{"compound": "CaTaVO6", "space_group": "Cm", "method": "PBEsol", "remark": "doubtful: the cell and its end members may not have kept one structure", "energy of mixing from CaV2O6 and CaTa2O6 in the C2/m structure [meV/atom]": 16.77}